First-principles data

compound & space group & functional & conventional cell volume (18 atoms) [Å³] \\
\hline
Tl$_2$HfBr$_2$Cl$_4$ & #12 & r2SCAN+rVV10 & 513.9 \\